1. Ca4 S1 Sb2 [I4̄2d, #122]: r²SCAN+rVV10 total spin moment 0.00 μB per formula unit
2. CrVO4-type PVO4 [Cmcm]: GGA-PBE (remark: not the ground state) total spin moment 2.00 μB per formula unit
3. Ga1 Mg1 Tb1 [P6̄2m, #189]: r²SCAN+rVV10 (remark: 4f moments left out) total spin moment 0.00 μB per formula unit
4. Ca1 Cr1 Lu1 O4 [Pc, #7]: r²SCAN+U total spin moment 0.00 μB per formula unit
5. Co2 Mn1 Ta1 [Fm3̄m, #225]: HSE06 hybrid DFT total spin moment 6.03 μB per formula unit
6. Cu9 Eu2 Mn3 P7 [Pm, #6]: PBE+U (remark: another spin order may be lower) total spin moment 10.23 μB per formula unit
7. Co1 Ge1 Sm1 [Pnma, #62]: GAM (remark: doubtful; other calculations of this phase find no net moment) total spin moment 5.35 μB per formula unit
8. Fe3 Ni6 Pd1 Pt2 [Pmm2, #25]: GGA-PBEsol (remark: another spin order may be lower) total spin moment 13.76 μB per formula unit
9. CoRu2Ir9 [P4/mmm]: r2SCAN meta-GGA total spin moment 0.00 μB per formula unit
10. Br1 Te1 [C2/m, #12]: optB86b-vdW total spin moment 0.00 μB per formula unit
11. Ni5 O8 [P4₃32, #212]: r²SCAN+U total spin moment 4.00 μB per formula unit
12. Ti9Ta7N24 [R-3]: r2SCAN meta-GGA total spin moment 0.00 μB per formula unit